crystal & symmetry & theory & average electron velocity over the first 50 nm at 100 kV/cm [10⁷ cm/s] & electron drift velocity at 100 kV/cm [10⁷ cm/s] \\
\hline
AgMgInSe3 & Cm & ensemble Monte Carlo (on r2SCAN's valleys corrected by HSE06) & 3.33 & 0.99 \\